Computed values

[DFT (r2SCAN)] monoclinic Cu₂ZnTeO₆ in C2/c: Pugh's ratio B/G = 4.05, P-wave velocity VP = 5.72 km s⁻¹, sound velocity vT (shear mode) = 2.46 km s⁻¹, average sound velocity = 2.78 km s⁻¹, TD = 357 K, minimum lattice thermal conductivity κ_min = 1.1 W/(m·K)
[rVV10] orthorhombic VOCl in Pmmn: magnetic moment per atom = 0.67 Bohr magnetons per atom
[r2SCAN+DMFT at 600 K] orthorhombic YTaN₂ in Pnma: DMFT magnetic-ion character of the band-edge states (lesser of the two edge values, 0 if there is no gap or a broad band defines it) = 0.00 %
[DFT (r2SCAN)] orthorhombic PtCu₂Au in Pmmm: spectral reflectance R(λ) at 450 nm = 57 %, spectral reflectance R(λ) at 550 nm = 63 %, spectral reflectance R(λ) at 633 nm = 66 %, spectral reflectance R(λ) at 650 nm = 66 %